{"compound": "Rh2CuTi3", "space_group": "P4/mmm", "method": "PET-OMat-S (machine-learned potential)", "volume of the unit cell (6 atoms) [Å³]": 88.95, "volume per atom [Å³]": 14.82}
{"compound": "MgCu3O4", "space_group": "Pmm2", "method": "r²SCAN+U", "volume of the unit cell (Z = 3) [Å³]": 238.3, "volume per atom [Å³]": 9.930}